First-principles data

When WGd6O12 in R-3, No. 148 is calculated with r2SCAN, the magnetic moment per atom is 0.00 Bohr magnetons per atom.